First-principles data

SnO2 (P42/nmc) by LDA -> unit cell volume (Z = 2) 66.58 Å³, volume per atom 11.10 Å³
CoNi3Be4 (I4/mmm) by r2SCAN -> unit cell volume 137.4 Å³, number of atoms in the cell 16
rhombohedral InAlN2 (R3m) by PET-OMat-S (machine-learned potential) -> unit cell volume (hexagonal axes) 159.0 Å³, number of atoms in the cell 12, volume per atom 13.25 Å³
monoclinic Pd2PtC2 (C2) by PBEsol -> unit cell volume (20 atoms) 244.1 Å³, volume per atom 12.21 Å³
SnGe8C (R3m) by PBEsol -> unit cell volume (hexagonal axes, Z = 3) 650.9 Å³
monoclinic RbIn2GaI4 (P2/m) by GAM -> unit cell volume (Z = 1) 384.4 Å³
SiTe2 (C2/c) by rVV10 (remark: doubtful: it relaxed to a cell whose proportions differ from the given one's by over 8%) -> unit cell volume (Z = 4) 416.9 Å³
orthorhombic InTiF4 (Pnna) by r2SCAN+U -> unit cell volume 377.8 Å³, number of atoms in the cell 24
orthorhombic bismuth orthotantalate (Cmmm) by MACE-MPA-0+D3(BJ) (machine-learned potential) -> unit cell volume 172.0 Å³, number of atoms in the cell 12
cubic Mn2CoIn (F-43m) by PBEsol (remark: not the ground state) -> unit cell volume (16 atoms) 222.5 Å³
monoclinic SrCu(SeO3)2 (C2/c) by r2SCAN -> unit cell volume (40 atoms) 613.2 Å³
orthorhombic Cs2CaMgBi2 (Ibam) by r2SCAN+rVV10 -> unit cell volume (24 atoms) 983.0 Å³